DFT results

Compound & Case & Functional & Remark & Result \\
\hline
m-hafnia & N–Ti defect pair ($\mathrm{N_{O}}$–$\mathrm{Ti_{Hf}}$) & HSE06 & the host may rearrange around N_O–Ti_Hf(+5); N_O(+5) may not be converged & association energy for $\mathrm{N_{O}}^{•••••}$ + $\mathrm{Ti_{Hf}}^{×}$ -> ($\mathrm{N_{O}}$-$\mathrm{Ti_{Hf}}$)$^{•••••}$ (positive = bound) 1.03 eV \\
monoclinic zirconium dioxide & N–Si defect pair ($\mathrm{N_{O}}$–$\mathrm{Si_{Zr}}$) & HSE06 & N_O–Si_Zr(+4) has rearranged away from the named sites & association energy for $\mathrm{N_{O}}^{••••}$ + $\mathrm{Si_{Zr}}^{×}$ -> ($\mathrm{N_{O}}$-$\mathrm{Si_{Zr}}$)$^{••••}$ (positive = bound) 2.22 eV \\